First-principles data

PuAs (No. 221) was studied in r2SCAN, where its sizes of spin moments (with spin-orbit coupling, Pu) equals 4.84 μB.
BaIrO4 (P-1) was studied in r2SCAN, where its sizes of spin moments (with spin-orbit coupling, Ir) equals 0.31 μB.
MnCu₂Na₂Te₄ (No. 12) was studied in r2SCAN, where its sizes of spin moments (with spin-orbit coupling, Mn) equals 4.16 μB and its net spin moment (with spin-orbit coupling) equals 3.87 μB per formula unit.
Co₅HfY₄ (No. 123) was studied in r2SCAN, where its sizes of spin moments (with spin-orbit coupling, Y) equals 0.27 μB.